Simulation summary

Cr3Co13 (space group Amm2) | r2SCAN + SOC | spin-only magnetisation: 1.26 T
xenotime terbium phosphate | revPBE+D3 | c33: 348 GPa | c44: 70.9 GPa | c66: 14.3 GPa
LaScTe₂ (space group No. 160) | r2SCAN+rVV10 | rigidity modulus: 34.0 GPa | modulus of elasticity: 86.4 GPa | Poisson's coefficient ν: 0.27 | density ρ: 6.22 g/cc | bulk modulus under hydrostatic loading: 62.6 GPa | universal anisotropy: 1.0
NiCu₁₀Al₃ (space group No. 156) | PBEsol | theoretical band gap: 0.0 eV
Ba2Ga5Ge (space group Cmcm) | r2SCAN | theoretical band gap: 0.0 eV
NdNbO₄(010) (C2/c) contacted by Ag(110) (Fm3̄m) | r2SCAN+rVV10 with HSE06 band edges (remark: this method failed a lab check: a barrier's change between two metals on one substrate; 4f levels left out) | ΦBn: 0.836 eV | ΦBp: 4.35 eV
Li₂IrGa (space group No. 216) | r2SCAN | unscreened intraband plasma energy: 6.68 eV | lowest plasmon frequency: 6.16 eV | plasmonic quality factor −ε1/ε2 at 633 nm: 0.61 | solar absorptance of an opaque sample: 30 % | visible light transmission (VLT) through a 10 nm film: 27 % | avg. Im ε_inter for λ from 800 to 2500 nm: 29
Sr₅Cu₃ (space group No. 140) | r2SCAN | Im ε_inter at ħω = 3 eV: 4.2 | Im ε_inter at ħω = 5 eV: 1.9